* barium lanthanum indate (BaLaInO4) (P21/c, monoclinic): r2SCAN shifted to the HSE06 gap n at 589 nm along the indicatrix axis 4° from the crystallographic c axis 2.03, nb(589 nm) 2.04, refractive index at 589 nm nearly parallel to a* 2.05
* Ca4Bi2Te (I-42d, tetragonal), p-type transport: r2SCAN with spin–orbit coupling (remark: The undoped crystal's own electrons and holes change the coefficient by 10 μV/K or more up to 10¹⁸ per cm³ at 900 K, and the second set's often at heavier doping and lower temperature too. Those values hang on the gap, and on giving electrons and holes the same relaxation time. r2SCAN usually makes a gap too narrow. HSE06 gives these bands a gap of 1.19 eV) Seebeck coefficient (1e+18 cm⁻³ doping, 900 K) 494 μV/K, Seebeck coefficient (1e+19 cm⁻³ doping, 900 K) 338 μV/K, Seebeck coefficient (1e+20 cm⁻³ doping, 900 K) 169 μV/K, Seebeck coefficient (1e+21 cm⁻³ doping, 900 K) 51 μV/K